Crystal  Symmetry  Functional  Remark  Result
monoclinic strontium indium niobium oxide (Sr₂InNbO₆)  #14  HSE06+D3  -  volume of the unit cell (Z = 2) 260.2 Å³
hexagonal V-Cr-Ir-Mn compound VCrIr₃Mn₃  #187  HSE06  doubtful: a missing or small moment may come from starting with too little spin, or none  volume of the unit cell (Z = 1) 97.65 Å³
hexagonal rubidium yttrium telluride (RbYTe₂)  #194  LDA  -  volume of the unit cell 275.2 Å³; number of atoms in the cell 8
orthorhombic Ti₃Pt₂PdCu₂Al  #38  r2SCAN  -  volume of the unit cell (Z = 2) 263.2 Å³
monoclinic HfTiGeSi₃  #5  r2SCAN  -  volume of the unit cell 185.5 Å³; number of formula units Z 2
orthorhombic yttrium zirconium iridium oxide (YZrIrO₆)  #33  r2SCAN  -  volume of the unit cell 445.3 Å³; number of atoms in the cell 36
rock salt holmium phosphide  -  r2SCAN  not the ground state  volume of the unit cell 179.5 Å³; number of formula units Z 4
orthorhombic K-Pd-Tl compound K₂PdTl₂  #64  optB86b-vdW  -  volume of the unit cell (Z = 4) 657.6 Å³
rhombohedral magnesium zinc selenide (Mg₄ZnSe₅)  #160  r2SCAN  -  volume of the unit cell (hexagonal axes) 766.6 Å³; number of formula units Z 3
orthorhombic Y-Cu-Al compound YCu₂Al₄  #62  r2SCAN  -  volume of the unit cell 456.7 Å³; number of formula units Z 4
monoclinic magnesium tungsten selenide (Mg₂WSe₄)  #8  r2SCAN+rVV10  -  volume of the unit cell 3058 Å³; number of atoms in the cell 140
orthorhombic LiSi₂N₃  #36  r2SCAN+rVV10  -  volume of the unit cell 231.4 Å³; number of formula units Z 4; volume per atom 9.640 Å³
monoclinic GaAlNSb  #8  PBE  -  volume of the unit cell 303.9 Å³; number of atoms in the cell 16
trigonal InAl₂BP₄  #156  PBEsol  -  volume of the unit cell 154.9 Å³; number of atoms in the cell 8
KNaMg2Si4O10F2  C2/m  r2SCAN  -  volume of the unit cell 482.4 Å³; number of formula units Z 2
rhombohedral Bi₂Sb₂Se₃  #166  PET-OMAD-S+D3(BJ) (machine-learned potential)  -  volume of the unit cell (hexagonal axes, Z = 3) 566.6 Å³
monoclinic scandium niobium sulfide (ScNbS₄)  #13  LDA  -  volume of the unit cell (12 atoms) 238.0 Å³
trigonal silver scandium titanium telluride (AgScTi₂Te₆)  #162  r2SCAN  -  volume of the unit cell (Z = 1) 278.5 Å³; volume per atom 27.85 Å³
monoclinic CuGeSi₃As₃  #8  r2SCAN  -  volume of the unit cell (16 atoms) 332.2 Å³; volume per atom 20.76 Å³
tetragonal ordered Sc₀.₅Al₀.₅N  #123  SevenNet-l3i5 (machine-learned potential)  -  volume of the unit cell 40.80 Å³; number of atoms in the cell 4; volume per atom 10.20 Å³
WMoSi4  P4/mmm  PET-OMAD-S (machine-learned potential)  -  volume of the unit cell (6 atoms) 79.95 Å³; volume per atom 13.33 Å³
tetragonal ordered SnS₀.₅Se₀.₅  #123  PBE  -  volume of the unit cell 105.9 Å³; number of atoms in the cell 4; volume per atom 26.47 Å³
γ-Mo₄O₁₁  #62  r2SCAN  -  volume of the unit cell (60 atoms) 912.6 Å³
trigonal HfZr₂Se₃Te₃  #156  rVV10  -  volume of the unit cell (Z = 1) 256.9 Å³
tetragonal Sr₂GaSbO₆  #124  PBEsol  -  volume of the unit cell 246.5 Å³; number of atoms in the cell 20; volume per atom 12.33 Å³
Na2CO3  P63/mmc  PBE  -  volume of the unit cell 152.7 Å³; number of formula units Z 2
rhombohedral tin(II) selenide (SnSe)  #166  LDA  -  volume of the unit cell (hexagonal axes) 319.5 Å³; number of formula units Z 6
tetragonal potassium magnesium tin sulfide (K₂MgSnS₄)  #121  r2SCAN+rVV10  -  volume of the unit cell (Z = 2) 390.5 Å³
α-tellurium dioxide  #92  r2SCAN+rVV10  -  volume of the unit cell (12 atoms) 174.8 Å³
trigonal barium magnesium antimonide (BaMg₅Sb₄)  #164  r2SCAN+rVV10  -  volume of the unit cell (Z = 1) 289.8 Å³
rhombohedral ordered In₀.₈Al₀.₂Sb  #160  LDA  -  volume of the unit cell (hexagonal axes) 987.4 Å³; number of atoms in the cell 30; volume per atom 32.91 Å³
monoclinic yttrium cobalt titanium nitride (Y₂CoTi₂N₅)  #8  r2SCAN  -  volume of the unit cell 225.8 Å³; number of atoms in the cell 20